Computed values

We ran r2SCAN+rVV10 on EuIBr [#62] and found that its average on-site force constant of Eu is 52 N/m, its average on-site force constant of I is 45 N/m and its average on-site force constant of Br is 60 N/m.
When BiInSe3 [#160] is calculated with r2SCAN+rVV10, the average on-site force constant of Bi is 97 N/m, the average on-site force constant of In is 93 N/m and the average on-site force constant of Se is 85 N/m.
We ran r2SCAN+rVV10 on Tl2PtBr2Cl4 [I4/mmm] and found that its average on-site force constant of Tl is 17 N/m, its average on-site force constant of Pt is 408 N/m, its average on-site force constant of Br is 84 N/m and its average on-site force constant of Cl is 91 N/m.
When HgC4N2H4Cl2 [#12] is calculated with r2SCAN+rVV10, the average on-site force constant of Hg is 87 N/m, the average on-site force constant of C is 817 N/m, the average on-site force constant of N is 630 N/m, the average on-site force constant of H is 231 N/m and the average on-site force constant of Cl is 47 N/m.
When vanadium(II) bromide (VBr2) [#164] is calculated with r2SCAN+U+rVV10, the average on-site force constant of V is 128 N/m and the average on-site force constant of Br is 85 N/m.
When NiGaF6 [#148] is calculated with r2SCAN+U, the average on-site force constant of Ni is 369 N/m, the average on-site force constant of Ga is 326 N/m and the average on-site force constant of F is 143 N/m.